{"formula": "LaPr2NdN4", "sg": "P2/m, No. 10", "xc": "r2SCAN meta-GGA", "E_form [eV/atom]": -1.52}
{"formula": "Co2Ni2Cu", "sg": "P-3m1, No. 164", "xc": "r2SCAN meta-GGA", "cell volume per atom [Å³ per atom]": 10.8}